When SrCo$_{3}$Si$_{2}$ (strontium cobalt silicide) in P6/mmm is calculated with r2SCAN (remark: metallic, and in good metals electrons carry most of the heat), the bulk modulus divided by modulus of rigidity is 1.65, the longitudinal acoustic velocity is 6.49 km/s, the shear-wave speed c$_{s}$ is 3.76 km/s, the Debye sound velocity v$_{D}$ is 4.17 km/s, the θ$_{D}$ is 512 K and the glass limit of κ$_{lat}$ is 1.3 W m-1 K-1. We ran r2SCAN on AgNb$_{3}$O$_{8}$ (silver niobium oxide) in Ibam and found that its bulk modulus divided by modulus of rigidity is 3.71, its longitudinal acoustic velocity is 6.48 km/s, its shear-wave speed c$_{s}$ is 2.89 km/s, its Debye sound velocity v$_{D}$ is 3.26 km/s, its θ$_{D}$ is 433 K and its glass limit of κ$_{lat}$ is 1.4 W m-1 K-1. We ran r2SCAN on GaCrTi$_{3}$Se$_{8}$ (gallium chromium titanium selenide) in R3m and found that its bulk modulus divided by modulus of rigidity is 1.72, its longitudinal acoustic velocity is 4.39 km/s, its shear-wave speed c$_{s}$ is 2.51 km/s, its Debye sound velocity v$_{D}$ is 2.79 km/s, its θ$_{D}$ is 296 K and its glass limit of κ$_{lat}$ is 0.67 W m-1 K-1. We ran r2SCAN on CuCrHfSe$_{4}$ (copper chromium hafnium selenide) in Imma and found that its bulk modulus divided by modulus of rigidity is 2.33, its longitudinal acoustic velocity is 4.25 km/s, its shear-wave speed c$_{s}$ is 2.22 km/s, its Debye sound velocity v$_{D}$ is 2.48 km/s, its θ$_{D}$ is 265 K and its glass limit of κ$_{lat}$ is 0.62 W m-1 K-1. We ran r2SCAN on HfNbO4 in Cmmm and found that its bulk modulus divided by modulus of rigidity is 2.57, its longitudinal acoustic velocity is 6.79 km/s, its shear-wave speed c$_{s}$ is 3.44 km/s, its Debye sound velocity v$_{D}$ is 3.85 km/s, its θ$_{D}$ is 497 K and its glass limit of κ$_{lat}$ is 1.4 W m-1 K-1. When the Y-Pt-Ga-Sn compound Y$_{3}$PtGa$_{3}$Sn$_{2}$ in P$\bar{6}$2m is calculated with r2SCAN (remark: metallic, and in good metals electrons carry most of the heat), the bulk modulus divided by modulus of rigidity is 2.78, the longitudinal acoustic velocity is 3.82 km/s, the shear-wave speed c$_{s}$ is 1.88 km/s, the Debye sound velocity v$_{D}$ is 2.11 km/s, the θ$_{D}$ is 224 K and the glass limit of κ$_{lat}$ is 0.53 W m-1 K-1. We ran r²SCAN+U on CoSn2O5 in Cmcm and found that its bulk modulus divided by modulus of rigidity is 2.59, its longitudinal acoustic velocity is 6.39 km/s, its shear-wave speed c$_{s}$ is 3.23 km/s, its Debye sound velocity v$_{D}$ is 3.62 km/s, its θ$_{D}$ is 457 K and its glass limit of κ$_{lat}$ is 1.3 W m-1 K-1. When Y$_{8}$Te (yttrium telluride) in P$\bar{6}$2m is calculated with r2SCAN (remark: metallic, and in good metals electrons carry most of the heat), the bulk modulus divided by modulus of rigidity is 1.59, the longitudinal acoustic velocity is 4.12 km/s, the shear-wave speed c$_{s}$ is 2.41 km/s, the Debye sound velocity v$_{D}$ is 2.67 km/s, the θ$_{D}$ is 250 K and the glass limit of κ$_{lat}$ is 0.49 W m-1 K-1.